First-principles data

At the r²SCAN level, VSnS2Se2 (P-3m1) (remark: another spin order may be lower) shows a magnetic moment per formula unit of 1.04 μB.
At the r²SCAN level, Ca2Cu9Au (Immm) shows a total magnetic moment of 0.00 μB per formula unit.
At the r²SCAN level, Hf3Sn (Cmcm, no. 63) shows a total magnetic moment per formula unit of 0.00 μB.
According to r²SCAN, inverse Heusler Mn2CoGe (F-43m) (remark: doubtful: the run may have ended in a false, metastable or unconverged electronic or spin state) has a net magnetic moment of 8.93 μB per formula unit.
At the r²SCAN level, NiPd2Pt2 (I4/mmm, no. 139) shows a net magnetic moment of 2.28 μB per formula unit.
According to r²SCAN, SrZn2MoN4 (Pna21, no. 33) has a net magnetic moment of 0.00 μB per formula unit.
At the PBEsol level, Mo5Fe3 (Cmmm, no. 65) (remark: another spin order may be lower) shows a total magnetic moment per formula unit of 5.75 Bohr magnetons.
At the r²SCAN level, KLiFeO(PO4) (P21, no. 4) shows a total magnetic moment per formula unit of 0.00 μB.
At the r²SCAN level, rock-salt zirconium monosulfide (Fm-3m, no. 225) shows a net magnetic moment of 0.00 μB per formula unit.
At the HSE06 level, SmBi2O4Br (P4/mmm) (remark: other calculations of this phase find no net moment) shows a magnetic moment of 5.00 μB per formula unit.
At the r²SCAN level, AgCuV2O4 (Cm) (remark: another spin order may be lower) shows a net magnetic moment of 4.0 μB per formula unit.
At the r2SCAN+rVV10 level, Sr2Eu2Sb2O (I4/mmm, no. 139) (remark: the magnetic order is undecided) shows a magnetic moment of 14.0 μB/formula unit.
At the vdW-DF level, Ba3FeNb2O9 (P-3m1, no. 164) (remark: other calculations of this phase find no net moment) shows a total magnetic moment of 4.00 μB per formula unit.
At the r2SCAN+rVV10 level, Ra2MnO4 (Imm2, no. 44) shows a total magnetic moment of 0.00 μB per formula unit.
According to r2SCAN+rVV10, Pt2BiSb (Pmma, no. 51) has a magnetic moment of 0.00 μB per formula unit.
According to r²SCAN, Mg6WN8Se (Pm, no. 6) has a total spin moment per formula unit of 0.00 μB.